With r2SCAN meta-GGA, we obtain for CsMoO<sub>2</sub>(PO<sub>4</sub>) (No. 70) a compression modulus of 50 GPa.
With r2SCAN meta-GGA, we obtain for ZrNiPdAl<sub>5</sub> (No. 107) a 400–700 nm absorption cross section per volume of a sphere in water in the small-particle limit of 12 μm²/μm³ and a 700–1350 nm absorption cross section per volume of a sphere in water in the small-particle limit of 4.4 μm²/μm³.
Calculations on Fr2NbOF5 (I4mm) (-4.5% uniaxial strain along [100], other dimensions held) with DFT (PBEsol) yield an energy relative to the unstrained structure of 3.301 meV atom⁻¹ and a uniaxial stress σ (positive in tension) of -1.109 GPa.
With r2SCAN meta-GGA, we obtain for NbRhIr<sub>2</sub>(001) surface (No. 123) (NbRh termination above 2 Ir and, on the other side, 2 Ir termination above NbRh) a mean surface energy γ of 3.24 J/m² and a mean tensile surface stress averaged over in-plane directions of 3.0 N/m.
With r2SCAN meta-GGA, we obtain for Fe<sub>2</sub>Rh<sub>5</sub>Cu (No. 139) a real relative permittivity (n² − k²) at 633 nm of -16 and an imaginary dielectric function ε<sub>2</sub>(633 nm) of 36.
With r²SCAN+rVV10, we obtain for NiAs-type NbS a mean density of states in a window of roughly ±0.2 eV centred on E<sub>F</sub> of 0.666 states/eV per atom and a ⟨v<sub>F</sub>⟩ of 5.443 10⁵ m/s.
Calculations on orthorhombic BaI<sub>2</sub> with r²SCAN shifted to the HSE06 gap + SOC yield a direct optical absorption onset E<sub>onset</sub> at 1 μm⁻¹ of 4.52 eV, a theoretical absorption onset energy minus bandgap of 0.65 eV, a direct optical absorption onset E<sub>onset</sub> at 10 μm⁻¹ of 5.00 eV, an α at 589 nm (direct transitions only) of 0.00 per μm and an ideal solar cell efficiency for a 0.5 μm thick absorber with direct absorption only of 0.0 %.
With r²SCAN+rVV10, we obtain for BaAg2SiSe2S2 (C2) a m* of holes at 13° from the normal to (100) of 0.71 m_e and a hole effective mass perpendicular to that direction of 0.42 m_e.